PBE gives Mg4TbNi4Al4 (space group I4/mmm) (remark: 4f levels left out) a calculated E_g sampled on the k-grid (possibly larger than the full-zone gap, set to 0 when less than 0.1 eV) of 0.00 eV.